DFT results

Ba2Pb4HfO8 (I4/mmm)
functional: SevenNet-0 (machine-learned potential)
formation energy from the elements: -1.92 eV per atom

NaRhTe2 (sodium rhodium telluride) (R-3m)
functional: r2SCAN
direction-averaged lattice contribution to the thermal conductivity at 300 K: 2.559 W m⁻¹ K⁻¹
κ_L perpendicular to c at 300 K: 3.387 W m⁻¹ K⁻¹
c-axis κ_lat at 300 K: 0.902 W m⁻¹ K⁻¹
average κ_L at 300 K (isotopically pure): 2.579 W m⁻¹ K⁻¹

CuSn4 intermetallic (I4/mmm)
functional: r2SCAN
K_0: 61 GPa

LaNbO3(TeO3) (P-1)
functional: r2SCAN
single-crystal elastic constant C44: 38.4 GPa
single-crystal elastic constant C55: 34.0 GPa
single-crystal elastic constant C66: 38.5 GPa
single-crystal elastic constant C14: 5.7 GPa
single-crystal elastic constant C15: 2.7 GPa
single-crystal elastic constant C16: -7.5 GPa

MgInAlS4 (Imma)
functional: r2SCAN+rVV10
K_0: 85 GPa

GdTeCl (P4/nmm)
functional: r2SCAN+rVV10
number of electrons in occupied 5d states per Gd atom: 1.8
number of electrons in occupied 4f states per Gd atom: 7.1
centroid of the occupied Gd 4f PDOS (E_VBM = 0): -5.62 eV
number of electrons in occupied 5s states per Te atom: 1.7
centroid of the occupied Te 5s PDOS (E_VBM = 0): -10.44 eV
number of electrons in occupied 5p states per Te atom: 4.5

GdNiP (P63/mmc), (0001) surface, ending in half a plane of Gd over NiP, pattern: 2 of 2 that end so
functional: r2SCAN
surface energy γ: 1.85 J/m2

Ti5Ni3 intermetallic (I4/mcm)
functional: r2SCAN
maximum ρλ over the transport axes: 22.5 ×10⁻¹⁶ Ω m²

La2Pd2PAsO2 (P4mm)
functional: vdW-DF2
electronic DOS in a window of about ±0.4 eV centered on the Fermi energy: 0.421 states/eV per atom

Ba3Ge2B6O16 (P-1), (001) surface, O-terminated, with Ge, O, O and O beneath
functional: r2SCAN
surface energy γ: 1.35 J/m2

Hf2Zn2Ga intermetallic (Cmmm)
functional: PBEsol
cell volume per atom: 16.7 Å3/atom

CoGaO3 (cobalt gallium oxide) (P6_3/mmc)
functional: PBEsol
remark: doubtful: two programs disagree under PBEsol
calculated lowest direct bandgap: 1.003 eV

Ga2BAs3 (Imm2), with the lattice vectors of Ga2BP3
functional: r2SCAN
lowest zone-centre optic mode frequency (negative when imaginary): 71.08 cm⁻¹

YbOs3PtSb12 (ytterbium osmium platinum antimonide) (R-3)
functional: r2SCAN
calculated band gap E_g: 0.05 eV

CoAuSn2 intermetallic (P-3m1)
functional: r2SCAN
log-log slope of magnetic moment versus volume: 8.82

L12 Pt3Sn (Pm-3m), Cd substituting for Sn, 1 in 8
functional: r2SCAN+SOC
electronic DOS in a window of about ±0.4 eV centered on the Fermi energy: 0.391 states/eV per atom